Simulation summary

## cubic TiRu(110) grown on hexagonal SrAs(101̄0)
r2SCAN+rVV10 results
remark: this method failed a lab check: work of separation
work of separation: 2.21 J/m²

## rhombohedral Ni₃C(011̄2) grown on cubic HfRu(110)
r2SCAN+rVV10 results
work of separation: 4.43 J/m²
shortest distance across: 2.33 Å
contact potential: 0.157 eV

## bilayer InGaS3
r2SCAN+rVV10 results
remark: this method failed a lab check: work of separation
work of separation: 0.261 J/m²

## Fm-3m LiI(110) on R-3c Ba3W2O9(01-12)
r2SCAN+rVV10 results
work of separation: 0.73 J/m²
shortest distance across: 1.86 Å
interface dipole: 0.86 eV

## Ni(111) on HfO2(001) (tetragonal zirconia structure)
r2SCAN+rVV10 results
remark: this method failed a lab check: a work of adhesion's change between two substrates
work of separation: 1.40 J/m²
work of adhesion (at most twice the metal's surface energy): 1.40 J/m²
contact angle: 116 degrees

## orthorhombic Ru₂Si(010) grown on orthorhombic Si₂N₂O(110)
r2SCAN+rVV10 results
remark: this method failed a lab check: work of separation
work of separation: 2.07 J/m²

## tetragonal HfO₂(100) grown on cubic Bi₄Si₃O₁₂(110)
r2SCAN+rVV10 results
work of separation: 1.43 J/m²
shortest distance across: 2.06 Å
interface dipole: -0.219 eV

## TaN-ended Ta₂N(101̄1) (ε-Fe2N type) with a Cu(111) overlayer
r2SCAN+rVV10 results
work of separation: 2.57 J/m²
work of adhesion (at most twice the metal's surface energy): 2.57 J/m²
contact angle: 67 degrees
spacing: 1.98 Å

## cubic Si(111) grown on monoclinic AlGa₃N₄(010) [wurtzite (11-20)]
r2SCAN+rVV10 results
work of separation: 1.97 J/m²
shortest distance across: 1.82 Å
interface dipole: 0.82 eV

## tetragonal CrO₂(100) grown on monoclinic ZrO₂(110)
r2SCAN+rVV10 results
remark: this method failed a lab check: work of separation
work of separation: 1.02 J/m²

## Al-ended AlB₂(0001) (aluminium diboride type) with a Ga(010) overlayer
r2SCAN+rVV10 results
work of separation: 1.66 J/m²
work of adhesion (at most twice the metal's surface energy): 1.66 J/m²
spacing: 2.11 Å

## orthorhombic TlAgTe(101) grown on trigonal MgBe₂N₂(0001)
r2SCAN+rVV10 results
work of separation: 0.414 J/m²
shortest distance across: 2.77 Å
interface dipole: 0.178 eV

## rhombohedral RbLaS₂(0001) grown on trigonal MgCl₂(0001)
r2SCAN+rVV10 results
work of separation: 0.116 J/m²
shortest distance across: 3.34 Å
interface dipole: -0.125 eV

## orthorhombic IrSi(010) grown on cubic CoSi₂(111)
r2SCAN+rVV10 results
work of separation: 3.13 J/m²
shortest distance across: 2.25 Å
contact potential: -0.16 eV

## Cmce P(010) on C2/c Y2SiO5(20-1)
r2SCAN+rVV10 results
work of separation: 0.24 J/m²
shortest distance across: 1.60 Å
interface dipole: 1.25 eV

## P63/mmc NbSe2(0001) on F-43m LuNiSb(110)
r2SCAN+rVV10 results
remark: this method failed a lab check: work of separation
work of separation: 1.55 J/m²

## bcc Li(110) grown on hexagonal Ta₂AlC(0001)
r2SCAN+rVV10 results
work of separation: 2.30 J/m²
shortest distance across: 2.82 Å
contact potential: -1.92 eV

## tetragonal Sn(110) grown on hexagonal HfB₂(101̄1), fit 2
r2SCAN+rVV10 results
work of separation: 1.89 J/m²
shortest distance across: 2.36 Å
contact potential: 0.0956 eV

## hexagonal Sm(0001) grown on tetragonal Zr₅Te₄(110)
r2SCAN+rVV10 results
work of separation: 1.74 J/m²
shortest distance across: 3.03 Å
contact potential: -0.25 eV

## monoclinic NbSe₃(001) grown on cubic TiN(100)
r2SCAN+rVV10 results
work of separation: 1.00 J/m²
shortest distance across: 2.63 Å
contact potential: 2.46 eV

## rutile IrO₂(100) grown on Td-WTe₂(001)
r2SCAN+rVV10 results
work of separation: 0.60 J/m²
shortest distance across: 2.51 Å
contact potential: 1.60 eV

## δ-Ni₂Si(100) grown on orthorhombic PtSi(011)
r2SCAN+rVV10 results
work of separation: 3.11 J/m²
shortest distance across: 2.20 Å
contact potential: -0.436 eV

## tetragonal Sn(110) grown on cubic Fe(110)
r2SCAN+rVV10 results
work of separation: 2.58 J/m²
shortest distance across: 2.58 Å
contact potential: -0.50 eV

## trigonal Sb₂Te(0001) grown on cubic LaCd(110)
r2SCAN+rVV10 results
work of separation: 1.43 J/m²
shortest distance across: 2.82 Å
contact potential: 1.60 eV